| Compound | Symmetry | Functional | Remark | Result |
|---|---|---|---|---|
| C13H10Cl2N2PdS | P-1 | r²SCAN+rVV10 shifted to the HSE06 gap | - | calculated absorption onset relative to the band gap 0.04 eV; energy at which direct absorption first reaches 10 per micrometre 2.54 eV; absorption coefficient at 589 nm from direct transitions 0.00 per μm; maximum theoretical PV efficiency for a 0.5-micrometer-thick absorber (direct absorption only) 15.4 % |
| intermetallic K2LiBi | Cmcm | r²SCAN shifted to the HSE06 gap+SOC | - | calculated absorption onset relative to the band gap 0.16 eV; energy at which direct absorption first reaches 10 per micrometre 1.74 eV; absorption coefficient at 589 nm from direct transitions 32 per μm; maximum theoretical PV efficiency for a 0.5-micrometer-thick absorber (direct absorption only) 17.1 % |
| AgCd2GaSe4 | I-42m | r²SCAN+rVV10 shifted to the HSE06 gap | - | calculated absorption onset relative to the band gap 0.12 eV; energy at which direct absorption first reaches 10 per micrometre 2.85 eV; absorption coefficient at 589 nm from direct transitions 5.3 per μm; maximum theoretical PV efficiency for a 0.5-micrometer-thick absorber (direct absorption only) 28.9 % |
| Ca6CoN5 (calcium cobalt nitride) | P63/mcm | r²SCAN shifted to the HSE06 gap | - | calculated absorption onset relative to the band gap 0.37 eV; energy at which direct absorption first reaches 10 per micrometre 2.64 eV; absorption coefficient at 589 nm from direct transitions 0.70 per μm; maximum theoretical PV efficiency for a 0.5-micrometer-thick absorber (direct absorption only) 17.6 % |
| barium monoferrite (BaFe2S4) | - | r²SCAN shifted to the HSE06 gap | - | calculated absorption onset relative to the band gap 0.30 eV; energy at which direct absorption first reaches 10 per micrometre 2.68 eV; absorption coefficient at 589 nm from direct transitions 0.00 per μm; maximum theoretical PV efficiency for a 0.5-micrometer-thick absorber (direct absorption only) 8.3 % |
| SrAgBiS3 (strontium silver bismuth sulfide) | P21/m | r²SCAN shifted to the HSE06 gap+SOC | - | calculated absorption onset relative to the band gap 0.50 eV; energy at which direct absorption first reaches 10 per micrometre 2.41 eV; absorption coefficient at 589 nm from direct transitions 3.9 per μm; maximum theoretical PV efficiency for a 0.5-micrometer-thick absorber (direct absorption only) 20.3 % |
| Rb2SrNpTe4 (rubidium strontium neptunium telluride) | P2/m | r²SCAN+rVV10 shifted to the HSE06 gap | - | calculated absorption onset relative to the band gap 0.33 eV; energy at which direct absorption first reaches 10 per micrometre 1.75 eV; absorption coefficient at 589 nm from direct transitions 13 per μm; maximum theoretical PV efficiency for a 0.5-micrometer-thick absorber (direct absorption only) 22.4 % |
| HgAlIO6 | P-31c | r²SCAN shifted to the HSE06 gap | - | calculated absorption onset relative to the band gap 0.96 eV; energy at which direct absorption first reaches 10 per micrometre 4.26 eV; absorption coefficient at 589 nm from direct transitions 0.00 per μm; maximum theoretical PV efficiency for a 0.5-micrometer-thick absorber (direct absorption only) 0.9 % |
| U2Se3S | C2/m | r²SCAN+rVV10 shifted to the HSE06 gap | - | calculated absorption onset relative to the band gap 0.25 eV; energy at which direct absorption first reaches 10 per micrometre 2.07 eV; maximum theoretical PV efficiency for a 0.5-micrometer-thick absorber (direct absorption only) 18.3 % |
| CdI2-type silicon(IV) sulfide | - | r²SCAN+rVV10 shifted to the HSE06 gap | - | calculated absorption onset relative to the band gap 0.90 eV; energy at which direct absorption first reaches 10 per micrometre 4.58 eV; absorption coefficient at 589 nm from direct transitions 0.00 per μm; maximum theoretical PV efficiency for a 0.5-micrometer-thick absorber (direct absorption only) 2.8 % |
| Y14Ge4O29F5 | P1 | r²SCAN shifted to the HSE06 gap | - | calculated absorption onset relative to the band gap 0.14 eV; energy at which direct absorption first reaches 10 per micrometre 2.72 eV; absorption coefficient at 589 nm from direct transitions 0.00 per μm; maximum theoretical PV efficiency for a 0.5-micrometer-thick absorber (direct absorption only) 16.2 % |
| FeCr2O4 | I41/amd | r²SCAN+U shifted to the HSE06 gap | - | calculated absorption onset relative to the band gap 0.01 eV; energy at which direct absorption first reaches 10 per micrometre 3.27 eV; absorption coefficient at 589 nm from direct transitions 0.00 per μm; maximum theoretical PV efficiency for a 0.5-micrometer-thick absorber (direct absorption only) 8.0 % |
| RbTb2Ag3Te5 (rubidium terbium silver telluride) | Cmcm | r²SCAN+rVV10 shifted to the HSE06 gap | 4f levels left out | calculated absorption onset relative to the band gap 0.51 eV; energy at which direct absorption first reaches 10 per micrometre 2.48 eV; absorption coefficient at 589 nm from direct transitions 2.0 per μm; maximum theoretical PV efficiency for a 0.5-micrometer-thick absorber (direct absorption only) 16.4 % |
| SnWF6 | C2/c | r²SCAN+U shifted to the HSE06 gap | - | calculated absorption onset relative to the band gap 1.63 eV; energy at which direct absorption first reaches 10 per micrometre 3.96 eV; absorption coefficient at 589 nm from direct transitions 0.21 per μm; maximum theoretical PV efficiency for a 0.5-micrometer-thick absorber (direct absorption only) 4.0 % |
| Ba2MnSe3 (barium manganese selenide) | Pnma | r²SCAN+rVV10 shifted to the HSE06 gap | - | calculated absorption onset relative to the band gap 0.49 eV; energy at which direct absorption first reaches 10 per micrometre 3.47 eV; absorption coefficient at 589 nm from direct transitions 0.00 per μm; maximum theoretical PV efficiency for a 0.5-micrometer-thick absorber (direct absorption only) 4.2 % |
| Ga2SiTe | I-42d | r²SCAN+rVV10 shifted to the HSE06 gap | - | calculated absorption onset relative to the band gap 0.48 eV; energy at which direct absorption first reaches 10 per micrometre 2.43 eV; absorption coefficient at 589 nm from direct transitions 2.5 per μm; maximum theoretical PV efficiency for a 0.5-micrometer-thick absorber (direct absorption only) 17.2 % |
| DyBi2O4Cl | P4/mmm | r²SCAN shifted to the HSE06 gap | 4f levels left out | calculated absorption onset relative to the band gap 0.51 eV; energy at which direct absorption first reaches 10 per micrometre 4.63 eV; absorption coefficient at 589 nm from direct transitions 0.00 per μm; maximum theoretical PV efficiency for a 0.5-micrometer-thick absorber (direct absorption only) 4.5 % |
| NbMoS4 | Pm | r²SCAN+rVV10 shifted to the HSE06 gap | - | calculated absorption onset relative to the band gap 0.14 eV; energy at which direct absorption first reaches 10 per micrometre 0.74 eV; absorption coefficient at 589 nm from direct transitions 0.87 per μm; maximum theoretical PV efficiency for a 0.5-micrometer-thick absorber (direct absorption only) 16.3 % |
| ZrGeTe3Se | Cmc21 | r²SCAN+rVV10 shifted to the HSE06 gap | - | calculated absorption onset relative to the band gap 0.41 eV; energy at which direct absorption first reaches 10 per micrometre 2.02 eV; absorption coefficient at 589 nm from direct transitions 12 per μm; maximum theoretical PV efficiency for a 0.5-micrometer-thick absorber (direct absorption only) 21.3 % |
| K3Au3Sb2 (potassium gold antimonide) | R-3m | r²SCAN shifted to the HSE06 gap+SOC | - | calculated absorption onset relative to the band gap 0.07 eV; energy at which direct absorption first reaches 10 per micrometre 1.81 eV; absorption coefficient at 589 nm from direct transitions 21 per μm; maximum theoretical PV efficiency for a 0.5-micrometer-thick absorber (direct absorption only) 30.4 % |
| BaYMnS4 (barium yttrium manganese sulfide) | P-1 | r²SCAN shifted to the HSE06 gap | - | calculated absorption onset relative to the band gap 0.15 eV; energy at which direct absorption first reaches 10 per micrometre 2.19 eV; absorption coefficient at 589 nm from direct transitions 3.9 per μm; maximum theoretical PV efficiency for a 0.5-micrometer-thick absorber (direct absorption only) 28.0 % |
| Na2PbGeBr6 | R3 | r²SCAN shifted to the HSE06 gap+SOC | - | calculated absorption onset relative to the band gap 0.08 eV; energy at which direct absorption first reaches 10 per micrometre 3.11 eV; absorption coefficient at 589 nm from direct transitions 0.00 per μm; maximum theoretical PV efficiency for a 0.5-micrometer-thick absorber (direct absorption only) 13.3 % |
| Sr2MnN3 | Cmce | r²SCAN shifted to the HSE06 gap | - | calculated absorption onset relative to the band gap 0.04 eV; energy at which direct absorption first reaches 10 per micrometre 1.90 eV; absorption coefficient at 589 nm from direct transitions 16 per μm; maximum theoretical PV efficiency for a 0.5-micrometer-thick absorber (direct absorption only) 28.5 % |
| Mg3GaAs3 | Pnma | r²SCAN shifted to the HSE06 gap | - | calculated absorption onset relative to the band gap 0.67 eV; energy at which direct absorption first reaches 10 per micrometre 2.08 eV; absorption coefficient at 589 nm from direct transitions 12 per μm; maximum theoretical PV efficiency for a 0.5-micrometer-thick absorber (direct absorption only) 18.4 % |